Simulation summary

[r2SCAN+rVV10] C7H6BFO3 in P-1: vibrational entropy (50 K) = 29 J/(mol K), vibrational entropy (100 K) = 70 J/(mol K), vibrational entropy (200 K) = 140 J/(mol K), vibrational entropy (298 K) = 202 J/(mol K), vibrational entropy (600 K) = 365 J/(mol K), vibrational entropy (1000 K) = 533 J/(mol K)
[r2SCAN meta-GGA] WC-type ruthenium monoboride (RuB): lowest optical phonon at the zone centre (negative if imaginary) = 536.0 cm⁻¹, mean linear thermal expansion coefficient at 300 K = 5.107 10⁻⁶/K, thermal expansion coefficient across the c axis at 300 K = 5.232 10⁻⁶/K, thermal expansion coefficient along the c axis at 300 K = 4.858 10⁻⁶/K, mean Grüneisen parameter at 300 K = 1.613, heat capacity at constant pressure at 300 K = 37.50 J/(mol K)